Computed values

- CaS3O10 (P21/c), self-trapped hole: r2SCAN meta-GGA self-trapping energy EST 1.12 eV, trap level above the valence band edge 2.64 eV, energy cost of the lattice distortion 1.52 eV
- CsH3Mg (R-3m, #166), self-localized hole: r2SCAN meta-GGA self-trapping energy EST 0.42 eV, trap level above the valence band edge 2.68 eV, energy cost of the lattice distortion 2.26 eV
- Ga2O7Si2 (P2_1/c, #14), self-localized hole: r2SCAN meta-GGA self-trapping energy EST 1.10 eV, trap level above the valence band edge 2.64 eV, energy cost of the lattice distortion 1.54 eV
- Li4O5U (I4/m, #87), self-localized hole: r2SCAN meta-GGA self-trapping energy EST 0.39 eV, trap level above the valence band edge 0.98 eV, energy cost of the lattice distortion 0.59 eV
- Cs2Rb3Br5 (C2/m), self-trapped electron: r2SCAN+rVV10 (remark: no self-trapped carrier was found) self-trapping energy EST 0.00 eV
- ordered LiBaSb0.5As0.5 (P-6m2, #187), electron self-trapping: r2SCAN+rVV10 (remark: no self-trapped carrier was found) self-trapping energy EST 0.00 eV
- Sr2MgTeO6 (C2/m), self-trapped hole: r2SCAN meta-GGA self-trapping energy EST 0.46 eV, trap level above the valence band edge 1.66 eV, energy cost of the lattice distortion 1.20 eV
- H7LiMg2Ru (P6_3/mmc, #194), self-localized hole: r2SCAN meta-GGA self-trapping energy EST 0.97 eV, trap level above the valence band edge 2.42 eV, energy cost of the lattice distortion 1.45 eV, hopping energy barrier E_hop 0.20 eV